{"formula": "cubic MnAl", "sg": "Pm-3m", "xc": "PBEsol", "remark": "another spin order may be lower", "total spin moment [μB/formula unit]": 1.84}
{"formula": "cubic YAuSb", "sg": "F-43m", "xc": "r²SCAN+rVV10", "total spin moment [μB/formula unit]": 0.00}
{"formula": "tetragonal MnInAl2", "sg": "I4/mmm", "xc": "HSE12s", "remark": "other calculations of this phase find no net moment", "total spin moment [μB/formula unit]": 4.13}
{"formula": "orthorhombic Cs2PdP2", "sg": "Cmcm", "xc": "r²SCAN+rVV10", "total spin moment [μB/formula unit]": 0.00}
{"formula": "monoclinic CoNi5", "sg": "P2/m", "xc": "PBEsol", "remark": "another spin order may be lower", "total spin moment [μB/formula unit]": 4.72}
{"formula": "Co3Ga2", "sg": "P4/mmm", "xc": "HSE03", "remark": "doubtful: the cells may be in different spin or electronic states, so their differences needn't come from the stated change", "total spin moment [μB/formula unit]": 3.74}
{"formula": "orthorhombic TiMo2Si6", "sg": "C222", "xc": "r2SCAN", "total spin moment [μB/formula unit]": 0.00}
{"formula": "orthorhombic RhO(OH)", "sg": "P2_12_12_1", "xc": "r²SCAN+rVV10", "total spin moment [μB/formula unit]": 0.00}